DFT-HSE06 predicts that RaZn2As2 (I4/mmm) has a calculated bandgap energy of 0.46 eV.
optB88-vdW predicts that Mg3Pt2Ga4 (C2/m, no. 12) has a calculated bandgap energy of 0.00 eV.
DFT-HSE06 gives RbTmMo2O8 (C2/c) (remark: 4f levels left out) a calculated bandgap energy of 4.56 eV.
DFT-HSE06 gives TaSi (I41md, no. 109) (fixed TaAs cell) a calculated bandgap energy of 0.00 eV.